Compound & Space group & Method & Volume of the conventional unit cell (36 atoms) [Å³] \\
\hline
CaLa$_{2}$TaSb$_{5}$ & Cmcm & r²SCAN & 999.4 \\